Simulation summary

According to r2SCAN+U, Rb4Fe3F12 in C2/m has a mean Bader charge on rubidium atoms of 0.91 e, a mean Bader charge on iron atoms of 1.94 e and a mean Bader charge on fluorine atoms of -0.79 e.
At the r²SCAN level, Au4TiLa2O2 in Cmcm (remark: the magnetic order is undecided) shows a highest magnetic moment on any atom of 1.04 μB, a net magnetization of 0.08 T, an abs(P(E_F)) of 41 % and a FM stabilisation energy against the most favourable competing order of 1 meV per magnetic atom.